compound & space group & case & theory & remark & result \\
\hline
InGa3N4 & P-43m & Mg on Ga's site, in equilibrium with the phases into which the crystal would decompose & r2SCAN with HSE06 band edges & - & formation energy with Fermi level at valence band top (charge 0) 1.80 eV; formation energy with Fermi level at valence band top (charge -1) 1.94 eV \\
orthorhombic CaYCuTeSe2 & Cmcm & Cu vacancy (VCu), Δμ at the growth limit of lowest defect ΔHf & r2SCAN+rVV10 with HSE06 band edges & - & formation energy with Fermi level at valence band top (charge 0) 0.91 eV; formation energy with Fermi level at valence band top (charge -1) 0.94 eV \\
monoclinic AgZnInSe3 & Cm & In-on-Zn antisite (InZn), Δμ at the growth limit of lowest defect ΔHf & r2SCAN+rVV10 with HSE06 band edges & - & formation energy with Fermi level at valence band top (charge +1) -0.37 eV; formation energy with Fermi level at valence band top (charge 0) 0.56 eV \\
zincospiroffite (Zn2Te3O8) & - & O vacancy (VO), at (0.08, 0.09, 0.35), Wyckoff 8f, defect E_form minimized over allowed chemical potentials & r2SCAN with HSE06 band edges & further charges may be stable & formation energy with Fermi level at valence band top (charge +2) -3.03 eV; formation energy with Fermi level at valence band top (charge +1) -0.64 eV; formation energy with Fermi level at valence band top (charge 0) 1.33 eV \\